{"formula": "LiInSeTe", "sg": "R3m", "xc": "r2SCAN", "unit cell volume (hexagonal axes, Z = 3) [Å³]": 358.6, "volume per atom [Å³]": 29.88}
{"formula": "white tin (tin)", "xc": "PBEsol", "unit cell volume [Å³]": 109.6, "number of atoms in the cell": 4}
{"formula": "Ni₅O₈", "sg": "C2/m", "xc": "r2SCAN+U", "unit cell volume (Z = 2) [Å³]": 246.0}
{"formula": "2H-TaS2", "sg": "P63/mmc", "xc": "rev-vdW-DF2", "unit cell volume [Å³]": 117.0, "number of formula units Z": 2}
{"formula": "KTaTe₃", "sg": "Pnma", "xc": "r2SCAN", "unit cell volume (Z = 4) [Å³]": 663.6, "volume per atom [Å³]": 33.18}
{"formula": "K₂PbBe₂F₈", "sg": "R3̄m", "xc": "r2SCAN", "unit cell volume (hexagonal axes, 39 atoms) [Å³]": 517.1}
{"formula": "Co₂PdSi₆", "sg": "Immm", "xc": "MACE-MPA-0 (machine-learned potential)", "unit cell volume (18 atoms) [Å³]": 249.7, "volume per atom [Å³]": 13.87}
{"formula": "Cs₃RbSn₄Bi₄", "sg": "Cm", "xc": "r2SCAN", "unit cell volume (24 atoms) [Å³]": 1041}
{"formula": "YAlCO", "sg": "R-3m", "xc": "PBEsol", "unit cell volume (hexagonal axes) [Å³]": 316.3, "number of atoms in the cell": 24, "volume per atom [Å³]": 13.18}
{"formula": "Sr₄Mg₃Zn₂", "sg": "C2/m", "xc": "PET-OMat-S (machine-learned potential)", "unit cell volume (Z = 2) [Å³]": 606.1, "volume per atom [Å³]": 33.67}
{"formula": "Ta₃Mo₂CN₄", "sg": "P3m1", "xc": "PBEsol", "unit cell volume [Å³]": 104.3, "number of atoms in the cell": 10, "volume per atom [Å³]": 10.43}
{"formula": "A15 trimolybdenum silicide", "sg": "Pm3̄n", "xc": "r2SCAN", "unit cell volume [Å³]": 116.6, "number of formula units Z": 2, "volume per atom [Å³]": 14.57}
{"formula": "HfZrCrN₃", "sg": "I4mm", "xc": "PBEsol", "unit cell volume (12 atoms) [Å³]": 130.1, "volume per atom [Å³]": 10.84}
{"formula": "LiCaAs", "sg": "Pnma", "xc": "HSE06", "unit cell volume (12 atoms) [Å³]": 246.0, "volume per atom [Å³]": 20.50}
{"formula": "LaGaSe₃", "sg": "Pm3̄m", "xc": "PET-OMAD-S (machine-learned potential)", "unit cell volume [Å³]": 122.0, "number of formula units Z": 1, "volume per atom [Å³]": 24.40}
{"formula": "ZnIn₂Te₃Se", "sg": "Cm", "xc": "r2SCAN", "unit cell volume (14 atoms) [Å³]": 458.7}
{"formula": "KC2S2", "sg": "I4/mmm", "xc": "PBEsol", "unit cell volume (20 atoms) [Å³]": 481.4, "volume per atom [Å³]": 24.07}
{"formula": "SnPb₃F₁₂", "sg": "P4/mmm", "xc": "HSE06", "unit cell volume [Å³]": 357.4, "number of formula units Z": 1}
{"formula": "chalcopyrite silver indium sulfide", "sg": "I4̄2d", "xc": "r2SCAN+rVV10", "unit cell volume (Z = 4) [Å³]": 387.8}
{"formula": "La₂FeZn₂Ge₄", "sg": "I4/mmm", "xc": "r2SCAN", "unit cell volume [Å³]": 358.2, "number of atoms in the cell": 18}
{"formula": "NiAuSn2", "sg": "P-3m1", "xc": "r2SCAN+rVV10", "unit cell volume (4 atoms) [Å³]": 77.03}
{"formula": "Ta5W4", "sg": "I4/mmm", "xc": "EAM (force field)", "unit cell volume [Å³]": 304.4, "number of formula units Z": 2, "volume per atom [Å³]": 16.91}
{"formula": "Ni₃Cu₃Sb₂", "sg": "Pmm2", "xc": "LDA", "unit cell volume [Å³]": 102.7, "number of formula units Z": 1}
{"formula": "Na₂Cu₂CaBi₂", "sg": "R3̄m", "xc": "r2SCAN", "unit cell volume (hexagonal axes, Z = 3) [Å³]": 519.8}